Simulation summary

With HSE06+D3, we obtain for Dy2Mg2NiCuBi4 (R3m, no. 160) (remark: 4f moments left out) a total spin moment per formula unit of 0.00 μB.

With HSE06 hybrid DFT, we obtain for Mn2P2As3BrCl2 (Cm, no. 8) (remark: another spin order may be lower) a net moment of 8.67 μB per formula unit.

Calculations on GdCoSi3 (Fmm2) with PBEsol+U (remark: another spin order may be lower) yield a magnetic moment of 7.01 μB per formula unit.

Calculations on Fe4Ni15Cu (P4/mmm) with r2SCAN meta-GGA yield a total spin moment of 22.77 μB per formula unit.

Calculations on Zr2Ta6O19 (P63/mcm, no. 193) with r2SCAN+rVV10 yield a total magnetic moment of 0.00 μB/formula unit.

With GGA-PBEsol, we obtain for MnFe5 (C2/m, no. 12) (remark: another spin order may be lower) a net moment of 11.35 μB/formula unit.

Calculations on YFeF6 (R-3, no. 148) with r2SCAN+U yield a magnetic moment of 0.00 μB per formula unit.

With GGA-PBEsol, we obtain for RbMoIn2F6 (Fm-3m, no. 225) (remark: another spin order may be lower) a magnetic moment of 3.0 μB per formula unit.

Calculations on Gd2Mo3O12 (C2/c) with r2SCAN meta-GGA (remark: the magnetic order is undecided) yield a total magnetic moment of 14.00 μB per formula unit.

With r2SCAN meta-GGA, we obtain for Li2RhGe (F-43m, no. 216) a total spin moment of 0.00 μB per formula unit.

With r2SCAN meta-GGA, we obtain for NiSn2 (Fm-3m, no. 225) a total spin moment per formula unit of 0.00 μB.

With TM, we obtain for CuAu-type NiPt a magnetic moment per formula unit of 1.07 μB.

Calculations on K4YNp3S8 (R-3m, no. 166) with r2SCAN+rVV10 yield a magnetic moment of 12.0 μB per formula unit.

With GGA-PBEsol, we obtain for BiVTe4 (P-6m2, no. 187) (remark: another spin order may be lower) a magnetic moment of 0.75 μB per formula unit.

With GGA-PBEsol, we obtain for manganese(II) sulfide (P63/mmc, no. 194) (remark: not the ground state) a total magnetic moment of 2.04 μB/formula unit.

With r2SCAN meta-GGA, we obtain for BaVO3 (R-3m, no. 166) a total magnetic moment of 1.0 μB per formula unit.

Calculations on CsLiNpBr6 (P-31c, no. 163) with r2SCAN+U yield a magnetic moment per formula unit of 3.00 μB.

With GGA-PBEsol, we obtain for Hf2FeAl (P4/mmm, no. 123) (remark: other calculations of this phase find no net moment) a net moment of 0.89 μB/formula unit.

Calculations on zirconium sesquioxide (P42/nmc, no. 137) with r2SCAN meta-GGA yield a total magnetic moment of 0.00 μB/formula unit.

With r2SCAN meta-GGA, we obtain for Sc4Fe3Co (P4/nmm, no. 129) a magnetic moment of 5.34 μB/formula unit.

Calculations on CuI3 (P-1, no. 2) with r2SCAN+rVV10 yield a net magnetic moment per formula unit of 0.00 μB.

With r2SCAN meta-GGA, we obtain for GdMoO4Cl (C2/m, no. 12) a net magnetic moment of 0.00 μB per formula unit.

Calculations on Hf3RuCo2 (P-3m1, no. 164) with r2SCAN meta-GGA yield a magnetic moment of 1.99 μB/formula unit.

With r2SCAN+D4, we obtain for P6S19 (P1, no. 1) a magnetic moment per formula unit of 0.00 μB.

With r2SCAN+rVV10, we obtain for Na3LuI6 (C2, no. 5) a total spin moment per formula unit of 0.00 μB.

With r2SCAN meta-GGA, we obtain for Heusler MnPd2Sn a total spin moment per formula unit of 4.37 μB.

Calculations on CoPd2HfO6 (P-1) with r2SCAN+U yield a net magnetic moment of 0.00 μB per formula unit.

With r2SCAN meta-GGA, we obtain for CaSc2ON2 (I4/mmm, no. 139) a total spin moment of 0.00 μB per formula unit.

With r2SCAN+D4, we obtain for AlSiTe3 (P-31m, no. 162) a total spin moment of 0.00 μB/formula unit.

Calculations on Li2TiS2 (P-3m1, no. 164) with r2SCAN meta-GGA (remark: the magnetic order is undecided) yield a total magnetic moment of 0.00 μB/formula unit.

With r2SCAN+U, we obtain for KNaFeO3 (C2/c) a magnetic moment of 0.00 μB per formula unit.

With r2SCAN meta-GGA, we obtain for MgCr2Ir3 (P4/mmm, no. 123) a magnetic moment of 0.00 μB/formula unit.